Q: What does r2SCAN+rVV10 give for the sodium indium tin selenide Na2In2SnSe6 (C2/m, no. 12)?
A: The CBM effective mass is 0.45 m_e.

Task: estimate the DFT-r2SCAN result for Ag incorporated on the Mg sublattice in CaMgGa2 intermetallic (P4/mmm, no. 123) (1 in 8).
Answer: substitution energy 0.6 eV

Task: estimate the HSE06 + SOC result for holes in ZnGa2SiAs4 (I-42m, no. 121).
Answer: peak thermoelectric power factor per relaxation time at 300 K for a thermopower magnitude of 100 μV/K or more 6.9 ×10¹⁰ W/(m K² s) and peak thermoelectric power factor per relaxation time at 600 K for a thermopower magnitude of 100 μV/K or more 29 ×10¹⁰ W/(m K² s)

Task: estimate the DFT-r2SCAN result for HfCuSn (P63mc).
Answer: current spin polarization (I_maj − I_min)/(I_maj + I_min) 0.00 %, minimum plasma frequency over all directions 2.30 eV, intraband plasma frequency maximised over crystal directions 4.81 eV, ρλ product 23.1 10⁻¹⁶ Ω m², product of bulk resistivity and mean free path along the most favourable axis 12.0 10⁻¹⁶ Ω m² and resistivity × electron MFP, worst axis 43.1 10⁻¹⁶ Ω m²

Task: estimate the r2SCAN+rVV10 result for C3H10N9NaO5 (Pc, no. 7).
Answer: elastic stiffness constant C11 65.1 GPa, elastic stiffness constant C12 11.8 GPa, elastic stiffness constant C13 28.8 GPa, elastic stiffness constant C22 27.0 GPa, elastic stiffness constant C23 14.5 GPa and elastic stiffness constant C33 71.8 GPa

Task: estimate the DFT-r2SCAN result for SrRhPdSn2 intermetallic (I-4m2, no. 119).
Answer: colour parameter L* 70, color coordinate a* 3, yellowness (b*) 4 and C* 5

Q: What does DFT-r2SCAN give for TiV5Au2 intermetallic (P-4m2, no. 115)?
A: The Ti 3d orbital occupancy per atom is 3.0, the normalized first moment of the occupied Ti 3d projected density of states about EF is -1.67 eV, the V 3d orbital occupancy per atom is 4.0, the normalized first moment of the occupied V 3d projected density of states about EF is -1.42 eV, the Au 5d orbital occupancy per atom is 9.4 and the normalized first moment of the occupied Au 5d projected density of states about EF is -5.86 eV.

Task: estimate the DFT-r2SCAN result for the molybdenum manganese silicide Mo4MnSi3 (I4/mcm, no. 140).
Answer: main component Vzz of the EFG tensor at Mo -4.56 ×10²¹ V/m², asymmetry parameter η of the Mo EFG tensor 0.22, magnitude of the Mo quadrupole coupling constant 2.43 MHz, frequency of the uppermost Mo NQR line 0.721 MHz, main component Vzz of the EFG tensor at Mn -4.14 ×10²¹ V/m² and asymmetry parameter η of the Mn EFG tensor 0.05

Task: estimate the r2SCAN+rVV10 result for the ZrB12(100) (Fm-3m)/GeS(001) (Pnma) interface, fit 3 (remark: this method failed a lab check: work of separation).
Answer: ideal work of separation 0.952 J/m²

Q: What does DFT-r2SCAN give for the yttrium palladium silicide Y2PdSi3 (Fmmm, no. 69)?
A: The colour parameter L* is 74, the color coordinate a* is 1, the yellowness (b*) is 4 and the C* is 4.

Q: What does r2SCANh give for the magnesium cadmium zinc sulfide MgCdZn2S4 (I-42m, no. 121)?
A: The theoretical minimum direct energy gap is 3.208 eV.

Task: estimate the DFT-r2SCAN result for tetragonal Zn2TiO4.
Answer: electron effective mass in the ab plane 2.4 m_e and conduction-band effective mass along c 1.6 m_e

Q: What does r2SCAN + SOC give for Ba2Pb(AsO4)2 (R-3m, no. 166)?
A: The valence-band spin splitting is 0.00 meV, the valence-band spin-splitting coefficient α is 0.00 eV Å, the spin-orbit-induced spin splitting in the conduction band is 0.00 meV and the conduction band spin splitting parameter αc is 0.00 eV Å.

Task: estimate the r2SCAN+rVV10 result for the cesium thorium plutonium selenide Cs3Th2PuSe6 (C2/m, no. 12).
Answer: ρλ product along the least favorable axis 91.4 ×10⁻¹⁶ Ω m² and current spin polarisation P 20 %

Task: estimate the r2SCAN+U result for FeCrV4O12 (C2).
Answer: VB effective density of states at 300 K 5.3e+20 cm⁻³, valence-band separation Ev1 − Ev2 within the VBM spin channel 0.00 eV and separation of the valence-band edges of the two spin channels 1.39 eV

Task: estimate the DFT-r2SCAN result for Sc3Pd4Ag intermetallic (R-3m, no. 166).
Answer: ε2 at 3 eV excluding the intraband (Drude) term 9.1 and ε2 at 5 eV excluding the intraband (Drude) term 11

Task: estimate the r2SCAN with HSE06 band edges result for a K vacancy in K3ErSi3O8(OH)2 (Pnma, no. 62) (site 8d at 0.14 0.02 0.41, in the growth that favours it most) (remark: further charges may be stable).
Answer: charge-state 0 formation energy (EF at the VB maximum) 1.55 eV and charge-state -1 formation energy (EF at the VB maximum) 3.27 eV

Q: What does r2SCAN shifted to the HSE06 gap give for Ca2ZnHfS5 (Cmc21)?
A: The theoretical onset energy in excess of the band gap Eg is 0.50 eV, the direct absorption edge (α = 10 μm⁻¹) is 3.80 eV, the α_dir(589 nm) is 0.0099 per μm and the limiting efficiency of a 0.5-micrometre-thick solar cell based on the direct absorption spectrum is 11.1 %.

Q: What does DFT-r2SCAN give for Pr3Ni4Ge4 (Immm)?
A: The elastic stiffness constant C11 is 187 GPa, the elastic stiffness constant C12 is 68.8 GPa, the elastic stiffness constant C13 is 89.5 GPa, the elastic stiffness constant C22 is 150 GPa, the elastic stiffness constant C23 is 77.4 GPa and the elastic stiffness constant C33 is 179 GPa.

Task: estimate the vdW-DF result for In3AuSb4 (I-42m).
Answer: V/N 38 Å3/atom

Task: estimate the vdW-DF-cx result for V2In intermetallic (I4/mmm, no. 139) (+3% uniaxial strain along [001]).
Answer: V/N 16 Å3/atom

Task: estimate the r2SCAN+rVV10 result for the ytterbium bromide YbBr2 (Pbcn, no. 60).
Answer: CBM effective mass 0.31 m_e

Task: estimate the DFT-r2SCAN result for ScRh2Ir intermetallic (Cmmm, no. 65).
Answer: Sc 3d partial density of states at the Fermi level per eV per Sc atom 0.44, Rh 4d partial density of states at the Fermi level per eV per Rh atom 0.68 and Ir 5d partial density of states at the Fermi level per eV per Ir atom 0.80

Q: What does r2SCAN+rVV10 give for amorphous silicon-tellurium (35 at.% Si and 65 at.% Te) (remark: a learned potential made the glass; this method failed its lab check; its conductivities tend to be low)?
A: The Allen–Feldman κ at 600 K is 0.124 W m-1 K-1.

Task: estimate the DFT-r2SCAN result for the cadmium cobalt mercury telluride Cd2CoHgTe4 (Pmm2, no. 25).
Answer: CBM effective mass 0.83 m_e

Q: What does r2SCAN+rVV10 give for the (001) surface of vanadium telluride V5Te8 (C2/m, no. 12) (top layer half a layer of V, then Te)?
A: The surface energy is 0.7 J/m².

Task: estimate the DFT-r2SCAN result for Ag5PSe6 (C2/m).
Answer: Ag 4d orbital occupancy per atom 9.7, normalized first moment of the occupied Ag 4d projected density of states about EF -4.18 eV, P 3p orbital occupancy per atom 2.9, Se 4p orbital occupancy per atom 4.6 and normalized first moment of the occupied Se 4p projected density of states about EF -3.27 eV

Task: estimate the DFT-HSE06 result for C8H16N6NiO4 (P21/c).
Answer: theoretical minimum direct band gap 4.58 eV and theoretical band gap with SOC 4.57 eV

Q: What does DFT-r2SCAN give for Mg2Co3P (R-3m)?
A: The bulk modulus B0 is 146 GPa.

Task: estimate the DFT (LDA) result for RbZnBiF6 (P312) (remark: doubtful: it includes the strain energy of another functional's geometry).
Answer: formation energy -2.6 eV/atom

Task: estimate the TASK result for Mg5TeSe4 (Immm, no. 71) (remark: doubtful).
Answer: CBM effective mass 0.34 m_e

Q: What does DFT-r2SCAN give for the (001) surface of BaAg2In2 intermetallic (Pnma, no. 62)?
A: The surface energy is 0.7 J/m².